Simulation summary

1. Sn2Ge3Se5 (C2/m): PBEsol volume of the unit cell 468.4 Å³, number of formula units Z 2
2. V2Au3 (P4/nmm): r²SCAN (remark: doubtful) volume of the unit cell 161.7 Å³, number of formula units Z 2